rhombohedral B3V (No. 166); r²SCAN; phonon-limited resistivity at 300 K along the best direction in r2SCAN 35.69 μΩ cm; ratio of the highest to the lowest resistivity by direction in r2SCAN 1.00; phonon-limited resistivity at 77 K by Ziman's formula in r2SCAN 1.56 μΩ cm; rise of the phonon-limited resistivity with temperature at 300 K in r2SCAN 0.504 % per K; Drude lifetime of the electrons at 300 K in r2SCAN 10.1 fs; plasma energy in r2SCAN 3.69 eV